NaCuAlF6 [No. 15] by r2SCAN+U → nearest neighbours (Al–F) 1.79 Å, nearest neighbours (Cu–F) 1.91 Å, nearest neighbours (Na–F) 2.29 Å
zinc metasilicate [No. 38] by G0W0+BSE → binding energy of the lowest direct exciton 0.834 eV, refractive index at 589 nm with excitons 1.635; vs lab value: ZnSiO3 (amorphous): refractive index = 1.65 (at 589 nm)
Fe3Ni4Si [No. 139] by r²SCAN → volume 11.1 Å³/atom
Ba3SrNb2O9 [P-3m1] by HSE06 → electronic permittivity 4.01, refractive index 2.00, birefringence 0.079, reflectance below the gap 0.111, electronic polarisability 28.1 Å³ per formula unit
PdTeSe [Pmn21] by PET-OMat-S (machine-learned potential) → bulk modulus 76 GPa
Fe3RhAl4 [P4/mmm] by r²SCAN → cohesive energy 4.65 eV/atom, density 6.17 g/cm³
RbKPt2O4 [Amm2] by r²SCAN → electrons per atom (filled shells, O 2p) 4.9, band centre from the valence band top (filled shells, O 2p) -3.81 eV
ThCr2Si2-type BaZn2P2 by HSE06 → net magnetic moment 0.00 μB/atom
double-layer PtS2 by r2SCAN+rVV10 (remark: this method failed a lab check: work of separation) → work of separation 0.328 J/m²
C3H12NNaO8P2 [P-1], S on O's site, site 2i at 0.36 0.3 0.97, in equilibrium with the phases into which the crystal would decompose by r2SCAN+rVV10 with HSE06 band edges (remark: further charges may be stable) → formation energy with Fermi level at valence band top (charge +1) -0.90 eV
Al0.125Ga0.875P0.875Sb0.125/In0.375Al0.625As0.625P0.375 heterojunction (substrate: AlAs0.875P0.125(001)) by HSE06+SOC → electron barrier from the first layer into the second 0.046 eV, hole barrier from the first layer into the second 0.260 eV, calculated first layer's gap 1.559 eV, calculated second layer's gap 1.865 eV
Li2HfWO6 [No. 148] by PBEsol → bulk modulus 140 GPa